Calculated properties

Calculations on the Ac-Cu-Al compound AcCu2Al (#166) with r2SCAN yield an EFG Vzz (Al) of 2.29 ×10²¹ V/m², an aluminum electric field gradient (EFG) asymmetry parameter of 0.00, an absolute value of the nuclear quadrupole coupling constant of aluminum of 8.11 MHz and a maximum aluminum nuclear quadrupole resonance (NQR) frequency of 2.43 MHz.

With r2SCAN+rVV10, we obtain for the (101) surface of Sr10Bi4O3 (I4/mmm) (ending in half a plane of SrO over Sr, SrO and Sr) an outward displacement of the outermost Sr atoms relative to the slab centre of 0.19 angstrom and an outward displacement of the outermost O atoms relative to the slab centre of -0.19 angstrom.